First-principles data

RbTbZnTe3 (space group Cmcm, orthorhombic) by r²SCAN+rVV10 shifted to the HSE06 gap (remark: 4f levels left out) → calculated onset above band gap 0.20 eV, onset of direct absorption at 10 per μm 2.81 eV, direct absorption at 589 nm 0.0086 per μm, efficiency of an ideal solar cell 0.5 μm thick by direct absorption 15.4 %
GeWF6 (space group R-3, rhombohedral) by r²SCAN+U shifted to the HSE06 gap → calculated onset above band gap 1.04 eV, onset of direct absorption at 10 per μm 4.03 eV, direct absorption at 589 nm 0.26 per μm, efficiency of an ideal solar cell 0.5 μm thick by direct absorption 2.7 %
InS (space group R-3m, rhombohedral) by r²SCAN+rVV10 shifted to the HSE06 gap → calculated onset above band gap 0.07 eV, onset of direct absorption at 10 per μm 3.42 eV, direct absorption at 589 nm 2.3 per μm, efficiency of an ideal solar cell 0.5 μm thick by direct absorption 25.9 %
Tl4Ho3PuS8 (space group R-3m, rhombohedral) by r²SCAN+rVV10 shifted to the HSE06 gap (remark: 4f levels left out) → calculated onset above band gap 0.74 eV, onset of direct absorption at 10 per μm 4.01 eV, direct absorption at 589 nm 0.00 per μm, efficiency of an ideal solar cell 0.5 μm thick by direct absorption 3.6 %